C2H5NS [P21/c] was studied in r²SCAN+rVV10, where its distance to the next valence band equals 0.00 eV.
BaPd2Ag [R-3m] was studied in r2SCAN meta-GGA, where its plasma frequency equals 5.14 eV, its rms Fermi velocity equals 8.85 ×10⁵ m/s, its resistivity times mean free path equals 16.5 ×10⁻¹⁶ Ω m², its lowest plasma frequency equals 2.63 eV, its highest plasma frequency equals 6.02 eV and its resistivity times mean free path along best axis equals 12.2 ×10⁻¹⁶ Ω m².
Within r²SCAN with HSE06 band edges, a crystalline Cr3Be electrode on a-Al2O3 (remark: a learned potential made the glass; doubtful) is found to have a hole barrier of 3.998 eV.
ordered Hg0.25Mg0.75S0.25Te0.75 [P3m1] was studied in MACE-MPA-0 (machine-learned potential), where its formation energy equals -0.80 eV/atom.
Within HSE06 hybrid DFT, the (100) surface of InGaN2 [Pmc21] (ending in GaN over InN, from the bulk band edges) is found to have a surface electron affinity of 4.94 eV.
Within r2SCAN meta-GGA, GeB4O7 [Pmn21] (at 600 K) is found to have a lattice thermal conductivity of 7.3 W/(m K), an isotopically pure lattice thermal conductivity of 7.4 W/(m K), a lattice thermal conductivity in 100 nm grains of 5.4 W/(m K), a lattice thermal diffusivity of 1.8 mm²/s, an isochoric heat capacity of 4.01 MJ/(m³ K) and a heat capacity weighted anharmonic linewidth percent of frequency of 1.9.
Within HSE06 hybrid DFT, the Li-Sn pair (Li_i–Sn_Hf) in monoclinic hafnium oxide is found to have a metastable transition level above valence band (+1/0) of 4.54 eV, a metastable transition level below conduction band (+1/0) of 1.15 eV, a metastable transition level above valence band (0/-1) of 4.02 eV and a metastable transition level below conduction band (0/-1) of 1.67 eV.
Hole carriers in Ba2Ca2Bi2Se [I4/mmm] was studied in HSE06 + SOC, where its Seebeck coefficient at 300 K (doping 1e+18 per cm³) equals 413 μV/K, its Seebeck coefficient at 300 K (doping 1e+19 per cm³) equals 226 μV/K and its Seebeck coefficient at 300 K (doping 1e+20 per cm³) equals 76 μV/K.
RbMgCrCl6 [P312] (collinear AFM, moments changing sign from one (10-11) plane to the next) was studied in HSE06 hybrid DFT, where its magnetic moment equals 0.00 μB/atom.
Cu2AuGe4 [C2/m] was studied in r2SCAN meta-GGA, where its resistivity times mean free path along worst axis equals 10.6 ×10⁻¹⁶ Ω m².
Within r2SCAN meta-GGA, Cs2AlU3O12 [R-3m] is found to have an electrons per atom (filled shells, Cs 5p) of 5.9, a band centre from the Fermi level (filled shells, Cs 5p) of -6.59 eV, an electrons per atom (filled shells, Al 3p) of 0.6, a band centre from the Fermi level (filled shells, Al 3p) of -3.82 eV, an electrons per atom (filled shells, U 6d) of 1.7 and a band centre from the Fermi level (filled shells, U 6d) of -3.15 eV.
Within r2SCAN meta-GGA, ErCo2B2 [I4/mmm] is found to have a volume of 11.4 Å³/atom.